{"formula": "ordered Hf0.5Zr0.5O2", "sg": "Pc", "case": "Ta_Hf–v_O complex, modeled as an ordered alloy", "xc": "r2SCAN meta-GGA", "remark": "some electrons of Ta_Hf–v_O(-5) may be the host's own; Ta_Hf–v_O(-5) may not be converged", "charge-state transition level (3−/5−) referenced to the VBM [eV]": 4.70}
{"formula": "Ti2V3Ru", "sg": "R-3m", "xc": "r2SCAN meta-GGA", "reflectance (λ = 450 nm) [%]": 58, "reflectance (λ = 550 nm) [%]": 60, "reflectance (λ = 633 nm) [%]": 68, "reflectance (λ = 650 nm) [%]": 68}
{"formula": "Ba2ThTaO6", "sg": "I4/m", "case": "(101) surface plane", "xc": "r2SCAN meta-GGA", "remark": "perhaps lowered by a distortion", "surface formation energy [J/m^2]": 0.80}
{"formula": "InAs on (001) GaSb with B substitution for Ga at the interface", "case": "1.33×10¹⁴/cm²", "xc": "HSE06 hybrid DFT", "interfacial segregation energy relative to bulk GaSb [eV]": 0.00, "shift of the VBO and CBO (InAs − GaSb) [eV]": 0.00}
{"formula": "Y2Sc3Pt2", "sg": "C2/m", "xc": "r2SCAN meta-GGA", "formation enthalpy [eV per atom]": -0.84}
{"formula": "TlFeOsO6", "sg": "P312", "xc": "r2SCAN+U", "real relative permittivity (n² − k²) at 633 nm": 5.9, "imaginary part of the dielectric function at 633 nm": 6.4}
{"formula": "TaRh2", "sg": "Pnma", "case": "at 600 K", "xc": "r2SCAN meta-GGA", "remark": "metallic, and in good metals electrons carry most of the heat; the lattice part leaves out scattering by electrons, so may be too high", "lattice thermal conductivity along the a axis within a single 100 nm grain [W/mK]": 2.3, "grain-interior phonon thermal conductivity parallel to b at 100 nm grain size [W/mK]": 1.4, "intragrain lattice thermal conductivity along c for a grain size of 100 nm [W/mK]": 1.7}
{"formula": "ordered Ta1.5Nb2.5Au", "sg": "Amm2", "xc": "AM05", "remark": "doubtful: it includes the strain energy of another functional's geometry", "formation enthalpy [eV per atom]": -0.06}
{"formula": "In4Ga3As6Sb", "sg": "R3m", "case": "neutral Sb-on-In antisite (site 4 of 4), 42-atom cell, from the pure elements", "xc": "DFT-LDA", "remark": "doubtful: it includes the strain energy of another functional's geometry", "defect formation enthalpy ΔHf [eV]": 1.66}
{"formula": "RbTl2NbSe4", "sg": "I-42m", "case": "at a pressure of 1 GPa", "xc": "MACE-MPA-0 (machine-learned potential)", "wavenumber of the lowest-lying optical phonon at the Brillouin zone centre (negative if imaginary) [cm-1]": 24.63}
{"formula": "uranium nitride chloride", "sg": "P4/nmm", "case": "(100) surface plane, 3.8 Å thin film", "xc": "GGA-PBEsol", "remark": "doubtful", "DOS within ~0.2 eV of EF [states/eV per atom]": 1.834, "spin polarization near the Fermi level [%]": 100}
{"formula": "NaEuGeO4", "sg": "Pnma", "xc": "r2SCAN and HSE06", "frequency of the most intense IR-active phonon [cm-1]": 626, "band strength A of the most intense IR absorption [km/mol]": 741, "ΣI_IR [km/mol]": 4493, "largest ωLO among the polar modes [cm-1]": 831}
{"formula": "L12 MnNi3", "sg": "Pm-3m", "xc": "DFT-LDA", "magnetization M [Bohr magnetons per atom]": 1.00, "expt.": "saturation moment per atom = 1.02 μB (Cu3Au type (L1_2))"}
{"formula": "NaCl-type barium polonide", "case": "Cs_Ba, 1 in every 16 substituted", "xc": "PET-MAD-S 1.6 (machine-learned potential)", "ΔE_sub [eV]": 2.19}
{"formula": "SrPt4ZnSb", "sg": "R-3", "xc": "r2SCAN meta-GGA", "real relative permittivity (n² − k²) at 633 nm": 0.99, "imaginary part of the dielectric function at 633 nm": 27}
{"formula": "CaPt2Sb2", "sg": "P21/m", "xc": "r2SCAN meta-GGA", "bulk modulus B0 [GPa]": 98}